[CHGNet 0.3.0 (machine-learned potential)] MgNi3O4 (Pm-3n): elastic constant C11 = 79.70 GPa, elastic constant C12 = 129.1 GPa, elastic constant C44 = 15.91 GPa
[HSE06] MgIrRhAl (F-43m): bulk modulus = 193 GPa
[r²SCAN+rVV10] C15H14FeO4 (Cc): energy of formation = -0.23 eV per atom
[r2SCAN] La2FeCuC (P4/mmm): volume = 21.1 Å³ per atom